Within r2SCAN+rVV10 with independent particles and HSE06's gap, where absorption reaches 1 per μm, Sr<sub>4</sub>SbBr<sub>5</sub> in Immm is found to have an optical absorption edge taken at α = 1 μm⁻¹ of 2.10 eV.
LiMnVO<sub>4</sub> in Cmcm (gap: own, wavelength: 589, thickness: 500) was studied in r2SCAN+U with independent particles and r2SCAN+U's gap, where absorption reaches 1 per μm (remark: by direct transitions alone, 0.10 eV above the indirect gap), where its optical absorption edge taken at α = 1 μm⁻¹ equals 2.59 eV.